First-principles data

compound & symmetry & case & functional & V/N [Å³ per atom] \\
\hline
In$_3$Ag$_4$Sn & P-6m2, hexagonal & - & HSEsol & 21 \\
VW$_3$ & Cmmm, orthorhombic & - & HISS & 15 \\
Ni$_3$FeS$_4$ & P-43m, cubic & +1% biaxial strain parallel to (001) & MACE-MPA-0 (machine-learned potential) & 17 \\
CeNaKF$_6$ & P-3, trigonal & - & DFT-r2SCAN & 14 \\